{"compound": "lanthanum copper gallium selenide La₂CuGaSe₅", "space_group": "No. 36", "system": "V(Cu) center", "method": "hybrid DFT (HSE06)", "acceptor ionization energy (0/-) [eV]": 0.03, "charge-state transition level (0/-) under the CBM [eV]": 1.37}
{"compound": "ZnV2O6", "space_group": "Pbcn", "method": "perturbation theory (r2SCAN)", "electronic dielectric constant supplied to AMSET": 6.6}